Calculated properties

formula; space group; system; functional; surface energy σ [J/m²]
CsSrSiO3(OH); No. 4; (10-1) face; r²SCAN; 0.50
Mg2CdTe3(010) surface; No. 9; MgCdTe2-terminated, with Mg2Te2 beneath; r2SCAN+rVV10; 0.43
YTiTaO6; P312; (10-12) surface; r²SCAN; 1.17
defect chalcopyrite mercury gallium telluride(102) surface; -; -; r²SCAN; 0.34
kröhnkite-type Na2Cd(SO4)2·2H2O(010) surface; -; -; r2SCAN+rVV10; 0.30
zirconium silicon selenide (ZrSiSe); No. 129; (001) face; r2SCAN+rVV10; 0.38
Zr8ON2; C2/m; (100) surface, ending in half a plane of O over Zr3N; r²SCAN; 1.94
Ni4Cu4Zn; I4/mmm; (001) surface, 7.1 Å film; r²SCAN; 2.09
Ga2SiTe; P-4m2; (112) surface; r²SCAN; 0.67
Cd31SnSe24S8; Cm; (010) surface; r²SCAN; 0.31
Ti6Ga2O(110) surface; No. 225; -; r²SCAN; 2.19
ZrZnAs2(01-13) surface; No. 156; -; r²SCAN; 0.71
La2Rh5B4(010) surface; No. 69; terminated by half a plane of La2Rh, with 2 B beneath; r²SCAN; 1.59
Be2Si7S16(101) surface; No. 121; -; r²SCAN; 0.10
Cu4Al(110) surface; No. 198; -; r²SCAN; 1.69
Hf8N5(001) surface; No. 115; -; r²SCAN; 1.73